compound & symmetry & case & method & result \\
\hline
Mg$_2$ZnO$_3$ & P$\bar{3}$m1, #164 & Zn-site Al, at the allowed chemical potentials that minimize its formation energy & r²SCAN with HSE06 band edges & defect formation energy of the +1 charge state for E$_F$ at the valence band edge -2.73 eV; defect formation energy of the 0 charge state for E$_F$ at the valence band edge 2.21 eV \\
TlLuGeSe$_3$ & P2$_1$/m, #11 & - & r²SCAN+rVV10 & E$_{form}$ -1.08 eV/atom \\
Tl$_4$TeSe$_5$ & I4/m, #87 & - & r²SCAN+rVV10 & hyperbolic window width 0.26 eV; average imaginary part of the interband relative permittivity (800–2500 nm) 25 \\
stannite CuZn2InS4 & I-42m & at 300 K & r²SCAN & cubic force at classical thermal amplitudes (% of harmonic) 21; percent 4-phonon contribution to τ⁻¹ of heat-carrying phonons 17; percentage of lattice thermal conductivity from wave-like tunnelling 1 \\
Ba7MnFe6F34 & C2/m & - & HSE & computed E$_{gap}$ 2.80 eV \\
Ac2MnSnO6 & C2/m & - & r²SCAN+U & magnetic transition temperature (MFA) 24 K; T$_{CW}$ -60 K; total magnon bandwidth W$_{mag}$ 4.5 meV; maximum spin-wave velocity 2.8 km/s; lowest spin-wave speed c$_{min}$ 0.32 km/s \\
BaAg$_2$GeS$_4$ & I$\bar{4}$2m, #121 & mobile holes (h⁺) & r²SCAN + spin-orbit coupling & Seebeck coefficient (1e+18 cm⁻³ doping, 900 K) 577 μV/K; Seebeck coefficient (1e+19 cm⁻³ doping, 900 K) 388 μV/K; Seebeck coefficient (1e+20 cm⁻³ doping, 900 K) 205 μV/K; Seebeck coefficient (1e+21 cm⁻³ doping, 900 K) 99 μV/K \\
La$_6$Bi$_3$Te$_2$Se & C2/m, #12 & - & r²SCAN+rVV10 & barycentre of the filled part of the Se 4p band referenced to the Fermi energy -4.31 eV \\
Ni$_3$AgSn$_3$ & Cm, #8 & - & r²SCAN & E$_{form}$ -0.04 eV/atom \\
NdTe (neodymium monotelluride) & - & (001)-cut slab, ca. 10 Å thick, outermost neodymium exchanged for manganese & GGA-PBEsol & magnetization M 2.18 μ_B/atom \\
FeCo$_2$Ni$_9$ & P4/mmm, #123 & P = 8 GPa & PBEsol+DMFT & largest paramagnetic-state d-shell local moment at long times 2.408 Bohr magnetons; max. d-shell μ$_{inst}$ 2.666 Bohr magnetons \\
ZnTl$_2$Se$_4$ & I$\bar{4}$2m, #121 & - & r²SCAN & minimum optical phonon frequency ω$_{min}$ at the Γ point (imaginary modes negative) 44.02 cm-1; κ$_l$,avg (300 K) 3.033 W m⁻¹ K⁻¹; lattice thermal conductivity κ$_⊥$ (normal to c) at 300 K 3.050 W m⁻¹ K⁻¹; κ$_{ph}$ ∥ c at 300 K 2.998 W m⁻¹ K⁻¹; Tr(κ$_L$)/3 at 300 K with zero isotopic mass variance 3.057 W m⁻¹ K⁻¹ \\